{"formula": "ordered HgAs1.5P0.5", "sg": "Cm, No. 8", "xc": "r2SCAN", "density [g/cm³]": 7.38, "cohesive energy [eV/atom]": 2.12, "states at Fermi level [per eV per atom]": 0.14}
{"formula": "AuBa2O2Cl", "sg": "R-3m, No. 166", "case": "(11-20) plane strained biaxially by +1%", "xc": "PBEsol", "volume [Å³ per atom]": 25.4}
{"formula": "Pd4MgLa2As3", "sg": "P-4m2, No. 115", "xc": "r2SCAN", "resistivity times mean free path along worst axis [×10⁻¹⁶ Ω m²]": 33.5}
{"formula": "LaNi2GaAs", "sg": "P4/nmm", "xc": "r2SCAN", "states at the Fermi level per eV per atom of its element (As 4p)": 0.32}
{"formula": "Pb(111)–LaAlO3(10−10) interface", "xc": "r²SCAN+rVV10", "spacing [Å]": 2.27}
{"formula": "double perovskite calcium magnesium tungstate", "xc": "HSE06", "calculated least direct gap [eV]": 4.97, "calculated band gap with spin-orbit coupling [eV]": 4.82}
{"formula": "ZnCoGe2O6", "sg": "P21/c", "xc": "r²SCAN+U", "electron mass (at 20° from c) [m_e]": 0.32, "electron mass (along [101]) [m_e]": 0.35, "electron mass (along b) [m_e]": 0.35}
{"formula": "Ca2SBr2", "sg": "R-3m", "xc": "r²SCAN+rVV10 shifted to the HSE06 gap", "refractive index at 589 nm (across c)": 1.95, "refractive index at 589 nm (along c)": 1.93}
{"formula": "ordered Ba0.5Sr0.5ZrO3", "sg": "Cmmm, No. 65", "case": "electron carriers", "xc": "r²SCAN with spin–orbit coupling", "highest power factor over relaxation time (with a coefficient of at least 100 microvolt per K, 300 K) [×10¹⁰ W/(m K² s)]": 8.2, "highest power factor over relaxation time (with a coefficient of at least 100 microvolt per K, 600 K) [×10¹⁰ W/(m K² s)]": 30}
{"formula": "Na2Ca3PaS6", "sg": "C2/m", "xc": "HSE06", "calculated least direct gap [eV]": 2.19}
{"formula": "wurtzite beryllium telluride", "case": "N dopant on a Te site (N(Te))", "xc": "HSE06", "transition level above valence band (0/-1) [eV]": 0.12, "transition level below conduction band (0/-1) [eV]": 2.80}
{"formula": "AlScTe3", "sg": "Cmc21, No. 36", "case": "without spin polarization", "xc": "r²SCAN+rVV10", "volume [Å³ per atom]": 31.4}